crystal  space group  theory  unit cell volume (hexagonal axes) [Å³]  number of formula units Z  volume per atom [Å³]
Ca₂Ga₄O₇S  R3m  DFT (r2SCAN)  521.5  3  12.42